Calculated properties

formula, space group, functional, result
monoclinic CdO3Se, "P2_1/c, #14", r²SCAN, mean atoms-in-molecules (AIM) charge on Cd 1.42 e; mean atoms-in-molecules (AIM) charge on Se 2.03 e; mean atoms-in-molecules (AIM) charge on O -1.15 e
monoclinic Ba2BiSbZn, "P2_1/m, #11", r²SCAN+rVV10, mean atoms-in-molecules (AIM) charge on Ba 1.28 e; mean atoms-in-molecules (AIM) charge on Zn 0.08 e; mean atoms-in-molecules (AIM) charge on Bi -1.13 e; mean atoms-in-molecules (AIM) charge on Sb -1.52 e
monoclinic K2NpS4Tl, "P2/m, #10", r²SCAN+rVV10, mean atoms-in-molecules (AIM) charge on K 0.81 e; mean atoms-in-molecules (AIM) charge on Tl 0.63 e; mean atoms-in-molecules (AIM) charge on Np 2.02 e; mean atoms-in-molecules (AIM) charge on S -1.07 e
tetragonal CInMgY2, "P4/mmm, #123", r²SCAN, mean atoms-in-molecules (AIM) charge on Y 1.63 e; mean atoms-in-molecules (AIM) charge on Mg 1.53 e; mean atoms-in-molecules (AIM) charge on In -2.17 e; mean atoms-in-molecules (AIM) charge on C -2.61 e